First-principles data

crystal & space group & functional & specific heat c$_{v}$ at 298 K [J/(g K)] \\
\hline
Cs$_{2}$Cu$_{3}$TiF$_{12}$ & P2$_{1}$/c, #14 & r²SCAN & 0.526 \\
xenotime YPO$_{4}$ & - & r²SCAN & 0.535 \\
(C$_{4}$H$_{8}$N$_{10}$)Cl$_{2}$·2H$_{2}$O & P-1, #2 & r2SCAN+rVV10 & 1.07 \\
tetragonal LiInO$_{2}$ & - & r²SCAN & 0.528 \\
ordered CdTe$_{0.5}$Se$_{0.5}$ & R3m, #160 & r2SCAN+rVV10 & 0.224 \\
RbMnO$_{4}$ & Pnma, #62 & r²SCAN & 0.543 \\
Li$_{3}$LaY$_{2}$Se$_{6}$ & C2/m, #12 & r²SCAN & 0.354 \\
Mg2InTaO6 & R3 & r²SCAN & 0.427 \\